{"formula": "Ba2CoB2O6", "sg": "R-3m", "xc": "r2SCAN", "conventional cell volume (hexagonal axes, Z = 3) [Å³]": 409.3}
{"formula": "orthorhombic CoWGe", "sg": "Pnma", "xc": "r2SCAN", "conventional cell volume (Z = 4) [Å³]": 158.3}
{"formula": "Ta3Co8Al", "sg": "R3m", "xc": "PET-OMat-S (machine-learned potential)", "conventional cell volume (hexagonal axes, 36 atoms) [Å³]": 447.0}
{"formula": "tetragonal Al5Ir", "sg": "P4/mmm", "xc": "PBEsol", "conventional cell volume [Å³]": 92.80, "number of atoms in the cell": 6}
{"formula": "LaAl2Sb2", "sg": "P-3m1", "xc": "PBE", "conventional cell volume [Å³]": 137.8, "number of formula units Z": 1}
{"formula": "rhombohedral LaYSbBi", "sg": "R3m", "xc": "PBEsol", "conventional cell volume (hexagonal axes, Z = 3) [Å³]": 382.3}
{"formula": "orthorhombic HgCs2S2", "sg": "Cmmm", "xc": "r2SCAN+rVV10", "conventional cell volume [Å³]": 381.8, "number of atoms in the cell": 10}
{"formula": "hexagonal CdBaPF", "sg": "P63mc", "xc": "r2SCAN", "conventional cell volume (Z = 2) [Å³]": 194.4}
{"formula": "ordered Hf0.5Zr0.5O2", "sg": "Pc", "xc": "PET-OMat-S+D3(BJ) (machine-learned potential)", "conventional cell volume (12 atoms) [Å³]": 134.7}
{"formula": "orthorhombic Ga2PSb", "sg": "Pmc21", "xc": "PBEsol", "conventional cell volume [Å³]": 191.8, "number of formula units Z": 2, "volume per atom [Å³]": 23.97}
{"formula": "trigonal TiAu2F6", "sg": "P-31m", "xc": "PET-MAD-S 1.6+D3(BJ) (machine-learned potential)", "conventional cell volume [Å³]": 120.3, "number of formula units Z": 1}
{"formula": "monoclinic Ta3Cs2I6Cl3", "sg": "C2/m", "xc": "rev-vdW-DF2", "conventional cell volume (56 atoms) [Å³]": 2043}
{"formula": "orthorhombic Ni3Pd3Fe2", "sg": "Pmmm", "xc": "EAM (force field)", "conventional cell volume [Å³]": 102.1, "number of formula units Z": 1, "volume per atom [Å³]": 12.77}
{"formula": "monoclinic V2CuKO6", "sg": "C2/c", "xc": "r2SCAN", "conventional cell volume [Å³]": 552.4, "number of formula units Z": 4}
{"formula": "TiNb7N8", "sg": "Pmmm", "xc": "PBEsol", "conventional cell volume [Å³]": 165.6, "number of atoms in the cell": 16}
{"formula": "kesterite copper zinc germanium sulfide", "xc": "HSE06", "conventional cell volume [Å³]": 302.9, "number of formula units Z": 2, "volume per atom [Å³]": 18.93}
{"formula": "tetragonal Sn3YAs4", "sg": "P4/mmm", "xc": "r2SCAN", "conventional cell volume [Å³]": 194.1, "number of atoms in the cell": 8}
{"formula": "tetragonal Hf2CaBaO6", "sg": "P4/mmm", "xc": "BLYP", "conventional cell volume [Å³]": 148.0, "number of atoms in the cell": 10}
{"formula": "orthorhombic AlCuNi", "sg": "Fmmm", "xc": "PBEsol", "conventional cell volume (Z = 8) [Å³]": 301.9}
{"formula": "trigonal TiZrGeS6", "sg": "P3m1", "xc": "HSE06+D3(BJ)", "conventional cell volume (9 atoms) [Å³]": 173.0}
{"formula": "rhombohedral PdMg3Ca2", "sg": "R-3m", "xc": "WC", "conventional cell volume (hexagonal axes) [Å³]": 432.2, "number of atoms in the cell": 18}
{"formula": "WPt7", "sg": "Fm-3m", "xc": "r2SCAN", "conventional cell volume (Z = 4) [Å³]": 491.0}
{"formula": "tetragonal LiMgSrSi2", "sg": "P42/mmc", "xc": "TM", "conventional cell volume (10 atoms) [Å³]": 210.0, "volume per atom [Å³]": 21.00}
{"formula": "orthorhombic Cs2GeClBr3", "sg": "Immm", "xc": "PET-OMAD-S (machine-learned potential)", "conventional cell volume [Å³]": 504.5, "number of atoms in the cell": 14}